Computed values

Ta (Im-3m), -1% uniaxial strain along [001] by PET-OMat-S (machine-learned potential) -> total energy per atom referenced to zero strain 0.484 meV/atom, uniaxial stress (tension positive) -0.816 GPa